Simulation summary

Formula; Space group; Functional; Total magnetic moment [μB per formula unit]
FeRuAl2; P4/mmm; DFT (r2SCAN); 0.00
SrPd4Pb2; I4/mcm; DFT (r2SCAN); 0.00